Calculated properties

BaSr3O4 (Pm-3m) by r2SCAN -> shortest Ba–O distance 2.64 Å, shortest Sr–O distance 2.64 Å
SrCa2IrO6 (P21/c) by r2SCAN -> shortest Ir–O distance 1.91 Å, shortest Ca–O distance 2.32 Å, shortest Sr–O distance 2.36 Å
Cs₂CeInBr₆ (Pmmn) by r²SCAN+U -> shortest Ce–Br distance 2.88 Å, shortest In–Br distance 3.19 Å, shortest Cs–Br distance 3.71 Å
PbZn(SO₄)₂ (R3̄) by r2SCAN -> shortest S–O distance 1.48 Å, shortest Zn–O distance 2.09 Å, shortest Pb–O distance 2.80 Å
Ba₃Pt₄In₇ (C2/m) by r2SCAN -> shortest Pt–In distance 2.75 Å, shortest Ba–Pt distance 3.23 Å
Zr₅Zn₄Al (P4/mmm) by r2SCAN -> shortest Zr–Zn distance 2.86 Å, shortest Zr–Al distance 2.95 Å
double perovskite Ba₂ErSbO₆ by r2SCAN -> shortest Sb–O distance 1.99 Å, shortest Er–O distance 2.20 Å, shortest Ba–O distance 2.97 Å
Ba4SrAg (C2/c) by r2SCAN -> shortest Ba–Ag distance 3.36 Å, shortest Ba–Sr distance 4.14 Å